| crystal | symmetry | method | result |
|---|---|---|---|
| half-Heusler yttrium platinum antimonide | - | DFT (PBEsol) | unit cell volume (Z = 4) 278.3 Å³ |
| CsCl-type ScPd | - | revPBE | cell volume V 37.22 Å³; number of atoms in the cell 2 |
| delafossite copper scandium oxide | No. 166 | SevenNet-0 (machine-learned potential) | unit cell volume (hexagonal axes) 156.6 Å³; number of atoms in the cell 12 |
| NbPdGe | Pnma | r2SCAN meta-GGA | unit cell volume (12 atoms) 190.3 Å³ |